| Formula | Space group | Case | Functional | Remark | Unpaired electrons (charge +1) | Unpaired electrons (charge 0) |
|---|---|---|---|---|---|---|
| Dy2 O1 S2 | Pnma | Cl(S) defect, site 4c at 0.32 0.25 0.55 | r²SCAN with HSE06 band edges | further charges may be stable | 0.00 | 1 |